r2SCAN run on orthorhombic disilicon dinitride oxide, Ag_i diffusion, charge state +1 (remark: this method missed its lab check) finished: E_mig for diffusion along [0 0 1] = 0.66 eV
r2SCAN with HSE06 band edges run on Sr3Mg2Cu2As4 (P-3m1), Mg_Sr, 2c position, (x, y, z) = (0, 0, 0.27), growth chemical potentials minimizing the defect's E_form finished: formation energy in the 0 charge state with the Fermi level at the valence band maximum = 1.08 eV
r2SCAN+U run on Li2CoMnCl6 (R3) finished: local magnetic moment on Co = -2.67 Bohr magnetons, local magnetic moment on Mn = 4.47 Bohr magnetons
r2SCAN+rVV10 run on Pt (100) on a Sr2TiO4 (001) substrate, fit 2 (remark: this method failed a lab check: work of separation) finished: W_sep = 1.45 J/m^2
LAK run on Na2O (Pnma) finished: computed direct gap E_g,dir = 2.772 eV
r2SCAN run on Na2PtS2 (Cmc21) (remark: signs depend on the cell's orientation) finished: piezo constant e15 = -0.06 C/m², piezo constant e24 = -0.07 C/m², piezo constant e31 = 0.03 C/m², piezo constant e32 = 0.06 C/m², piezo constant e33 = 0.07 C/m²
r2SCAN run on HfCu12 (I4/mmm) finished: real part of the dielectric constant at a wavelength of 633 nm = -9.9, imaginary part of the relative permittivity at 633 nm = 15
HSE06 + SOC run on Hf2ZrNiPd3As4 (Pm) finished: Seebeck coefficient at zero doping and T = 300 K = -8 uV/K, Seebeck coefficient at zero doping and T = 600 K = 1 uV/K, Seebeck coefficient at zero doping and T = 900 K = 5 uV/K
r2SCAN run on InAlP2 (P-4m2) (remark: signs depend on the cell's orientation) finished: Pockels coefficient r51 = 1.53 pm/V, Pockels coefficient r13 = 1.36 pm/V
r2SCAN+rVV10 run on TlInGa2Cl8 (P-3) finished: hole effective mass m_h* in the (001) plane = 12 m0, c-axis hole effective mass = 1.2 m0
rev-vdW-DF2 run on Li2MgPd2 (R-3m) finished: mass density = 5.56 g/cm^3, formation energy with respect to competing phases = 41 meV/atom, electronic density of states at the Fermi level N(E_F) = 0.29 per eV per atom
r2SCAN + SOC run on TlCu2TaS4 (Ama2) finished: Seebeck coefficient at zero doping and T = 900 K = 24 uV/K
r2SCAN+U run on manganese(II) tungstate (MnWO4) (C2/c) finished: elastic constant C46 = -17.4 GPa
PBEsol run on Li3VS3Te (R3m) (remark: without LO-TO splitting) finished: ω_max(Γ) = 515 cm-1
r2SCAN run on tantalum arsenide (TaAs) (I41md) finished: bulk modulus B_0 = 188 GPa
r2SCAN+U run on copper bismuthate (Bi2CuO4) (I4cm) finished: absolute value of eQV_zz/h at the copper nucleus = 21.9 MHz, position of the highest-frequency peak in the copper NQR spectrum = 11.0 MHz, main component V_zz of the EFG tensor at O = -6.27 ×10²¹ V/m², (V_xx − V_yy)/V_zz at the O site = 0.18, absolute value of eQV_zz/h at the oxygen nucleus = 3.88 MHz, position of the highest-frequency peak in the oxygen NQR spectrum = 1.16 MHz